Simulation summary

crystal  space group  method  magnetization M [μB per atom]
calcite lutetium borate  R$\bar{3}$c  r²SCAN  0.00
niobium pentoxide  Cmm2  r²SCAN  0.00